DFT results

crystal & space group & case & theory & remark & result & experimental value \\
\hline
Ag$_{5}$Sc & P-62m, no. 189 & - & PET-OMAD-S (machine-learned potential) & without LO-TO splitting & highest phonon wavenumber at q = 0 (without LO–TO splitting) 215 cm^-1 & - \\
CaPd4Pt2 & I4/mmm & - & r²SCAN & - & unscreened Drude plasma frequency ħω_p 5.01 eV; lowest unscreened intraband plasma energy over electric-field directions 4.58 eV; energy of the lowest-lying plasmon 7.49 eV; −Re(ε)/Im(ε) at a wavelength of 633 nm 0.46; solar absorptance of an opaque sample 35 %; daylight transmittance of a 10 nm film 28 % & - \\
BWO (Bi$_{2}$WO$_{6}$) & Aea2, no. 41 & holes & r2SCAN with spin–orbit coupling & - & peak relaxation-time-normalized power factor at 300 K 9.6 ×10¹⁰ W/(m K² s); peak relaxation-time-normalized power factor at 600 K 18 ×10¹⁰ W/(m K² s); peak relaxation-time-normalized power factor at 900 K 23 ×10¹⁰ W/(m K² s) & - \\
BaTiO$_{3}$/Ca$_{0.5}$Pb$_{0.5}$Hf$_{0.5}$Ti$_{0.5}$O$_{3}$ heterojunction (substrate: GdScO$_{3}$(001)) & - & - & a dielectric-dependent hybrid with spin–orbit coupling & this method failed a lab check: barrier for electrons & conduction-band edge of Ca$_{0.5}$Pb$_{0.5}$Hf$_{0.5}$Ti$_{0.5}$O$_{3}$ above that of BaTiO$_{3}$ 0.954 eV & - \\
FePdSc$_{2}$ & P4/mmm, no. 123 & - & r2SCAN with spin–orbit coupling & - & m$_{L}$(Sc) with spins along the c direction -0.002 μ_B; m$_{L}$(Fe) with spins along the c direction 0.051 μ_B; m$_{L}$(Pd) with spins along the c direction 0.000 μ_B; m$_{L}$(Sc) with spins along the a direction -0.002 μ_B; m$_{L}$(Pd) with spins along the a direction 0.007 μ_B & - \\
As$_{2}$HLiSr$_{3}$ & Pnma, no. 62 & - & r²SCAN & - & average Bader volume of Li 3.7 Å3; average Bader volume of Sr 20.6 Å3; average Bader volume of As 46.0 Å3; average Bader volume of H 12.6 Å3 & - \\
AgCs$_{5}$Si$_{3}$Te$_{9}$ & P2$_{1}$3, no. 198 & - & r2SCAN+rVV10 & - & average volume per atom 43.0 Å^3/atom & - \\
Ag$_{2}$AlF$_{5}$ & Immm, no. 71 & - & r²SCAN & - & m$_{e}$* 0.57 mₑ & - \\
ScN (100) (Fm-3m)/AlGaN$_{2}$ (010) (Pmc2$_{1}$) [wurtzite (10-10)] & - & - & r2SCAN+rVV10 with HSE06 band edges & - & valence-band edge of ScN above that of AlGaN$_{2}$ 1.78 eV; conduction-band edge of ScN above that of AlGaN$_{2}$ -1.68 eV & - \\
indium(II) selenide (InSe) & Pmmn, no. 59 & - & r2SCAN+rVV10 & metallic, and in good metals electrons carry most of the heat & K/μ 2.23; P-wave velocity V$_{P}$ 3.40 km s⁻¹; S-wave velocity V$_{S}$ 1.80 km s⁻¹; Debye-averaged speed of sound 2.01 km s⁻¹; Debye characteristic temperature 199 K; κ$_{L}$,min 0.43 W m-1 K-1 & InSe (hexagonal): Debye temperature 190 K \\
In(NO3)3·5H2O & C2/c & - & HSE06 & - & calculated E$_{gap}$ 5.73 eV & - \\
Ba5Sb4 & Cmce & - & r2SCAN with spin–orbit coupling & The undoped crystal's own electrons and holes change the coefficient by 10 μV/K or more up to 10¹⁹ per cm³ at 600 K and up to 10²⁰ at 900 K, and the second set's often at heavier doping and lower temperature too. Those values hang on the gap, and on giving electrons and holes the same relaxation time. r2SCAN usually makes a gap too narrow. HSE06 gives these bands a gap of 0.69 eV & conductivity-to-relaxation-time ratio (undoped, a direction, 300 K) 0.00014 ×10¹⁸ per Ω m s; conductivity-to-relaxation-time ratio (undoped, a direction, 600 K) 0.017 ×10¹⁸ per Ω m s; conductivity-to-relaxation-time ratio (undoped, a direction, 900 K) 0.087 ×10¹⁸ per Ω m s; intrinsic b-axis conductivity normalised by the relaxation time τ at 300 K 0.00088 ×10¹⁸ per Ω m s; intrinsic b-axis conductivity normalised by the relaxation time τ at 600 K 0.17 ×10¹⁸ per Ω m s; intrinsic b-axis conductivity normalised by the relaxation time τ at 900 K 1.0 ×10¹⁸ per Ω m s & - \\
Ca$_{2}$SrZn$_{4}$ & Immm, no. 71 & - & r²SCAN & - & Sr 4d partial density of states at the Fermi level per eV per Sr atom 1.24; Ca 3d partial density of states at the Fermi level per eV per Ca atom 0.82; Zn 3d partial density of states at the Fermi level per eV per Zn atom 0.006 & - \\
AsCdPSn & R3m, no. 160 & - & r2SCAN with spin–orbit coupling & The undoped crystal's own electrons and holes change the coefficient by 10 μV/K or more up to 10²⁰ per cm³ at 300 K, up to 10²⁰ at 600 K and up to 10²⁰ at 900 K, and the second set's often at heavier doping and lower temperature too. Those values, of which some even have their sign reversed, hang on the overlap, and on giving electrons and holes the same relaxation time. r2SCAN can close a real gap. HSE06 gives these bands a gap of 0.05 eV & 300 K intrinsic carrier concentration 2.4e+19 cm^-3; 600 K intrinsic carrier concentration 5.3e+19 cm^-3; 900 K intrinsic carrier concentration 9.2e+19 cm^-3 & - \\
C15 TaV$_{2}$ & Fd-3m, no. 227 & - & r²SCAN & - & phonon cutoff energy 45 meV & - \\
amorphous B–Si–Al–O (13.8 at.% B, 13.1 at.% Si, 10.5 at.% Al and 62.6 at.% O) & - & - & r2SCAN+rVV10 & a learned potential made the glass & mass density ρ$_{m}$ 2.249 g/cm^3; modulus of elasticity 59.467 GPa; average cation coordination number 3.716; mean bond length 1.590 Å; formation energy per atom -2.849 eV per atom & - \\
Ba4GaN & C2/m & - & r2SCAN+rVV10 & - & shortest Ga–Ga bond length 2.47 Å; NN Ba–N separation 2.66 Å & - \\
NiP$_{2}$Zr$_{2}$ & P6$_{3}$/mmc, no. 194 & - & HSE06 with spin–orbit coupling & - & intrinsic conductivity per unit relaxation time (σ/τ) at T = 300 K 130 ×10¹⁸ per Ω m s; intrinsic conductivity per unit relaxation time (σ/τ) at T = 600 K 140 ×10¹⁸ per Ω m s; intrinsic conductivity per unit relaxation time (σ/τ) at T = 900 K 150 ×10¹⁸ per Ω m s & - \\
Ba$_{2}$Ge$_{3}$SnZn$_{4}$ & P-4m2, no. 115 & - & r²SCAN & - & B$_{0}$ 58 GPa & - \\
C$_{2}$GaMo$_{2}$Ti & P6$_{3}$/mmc, no. 194 & - & r²SCAN & - & (ρλ)_max (worst transport axis) 41.9 ×10⁻¹⁶ Ω m² & - \\
Cs$_{3}$SbSe$_{3}$ & P2$_{1}$3, no. 198 & - & r2SCAN+rVV10 & - & pressure derivative of the band gap 4.8 meV/GPa; calculated V(dE_g/dV) -0.06 eV; calculated direct-gap volume deformation potential a$_{V}$ -0.07 eV; K 12.7 GPa & - \\
IrMo$_{3}$Zr$_{2}$ & P6$_{3}$/mmc, no. 194 & - & r²SCAN & - & average volume per atom 17.7 Å^3/atom & - \\
C$_{2}$Ge$_{3}$Si$_{6}$Sn & Fmm2, no. 42 & - & HSE06 & - & formation energy from the elements 0.32 eV per atom & - \\
In$_{0.0625}$Al$_{0.4375}$Ga$_{0.5}$N/InGaN (In fraction 0.125) heterojunction (substrate: GaN(0001)) & - & - & HSE06 with spin–orbit coupling & this method failed a lab check: barrier for holes & valence-band edge of In$_{0.0625}$Al$_{0.4375}$Ga$_{0.5}$N above that of In$_{0.125}$Ga$_{0.875}$N -0.415 eV & - \\
AgPS$_{4}$ & P-1, no. 2 & - & r2SCAN+rVV10 shifted to the HSE06 gap & - & n (λ = 589 nm, E at 31° to a) 2.30; principal refractive index at 589 nm (53° from b) 2.67; n at 589 nm along the indicatrix axis 38° from the crystallographic c axis 5.21 & - \\
Sc3RhC4 & C2/m & (001) surface, ending in Rh over Sc & r²SCAN & - & WF 3.67 eV & - \\
BeCdTe$_{2}$ & Pmn2$_{1}$, no. 31 & - & r2SCAN and r2SCAN+rVV10 & - & total (electronic + ionic) dielectric constant 9.8 & - \\
stannic chloride (SnCl$_{4}$) & C2/c, no. 15 & at 3 GPa & rVV10 & - & lowest zone-centre optic mode frequency (negative when imaginary) 50.34 cm^-1 & - \\
L-antimony(III) oxide fluoride & Pnma, no. 62 & - & r2SCAN+rVV10 & - & average Bader volume of Sb 19.0 Å3; average Bader volume of O 14.1 Å3; average Bader volume of F 15.3 Å3 & - \\
MgO$_{6}$PtSr$_{2}$ & R-3, no. 148 & - & r²SCAN & - & magnetisation μ$_{0M}$ 0.19 T; spin polarization ratio at the Fermi level -94 % & - \\
LaSSe & I4/mmm, no. 139 & - & r²SCAN & - & D(E$_{F}$) 0.17 per eV per atom & - \\
silver bismuth ditelluride (AgBiTe$_{2}$) & Pnma, no. 62 & - & r2SCAN with spin–orbit coupling & - & spin-splitting energy ΔE (VB) 0.00 meV; linear spin-splitting coefficient for holes 0.00 eV Å; conduction-band spin splitting Δ$_{c}$ 0.00 meV; conduction band spin splitting parameter α$_{c}$ 0.00 eV Å & - \\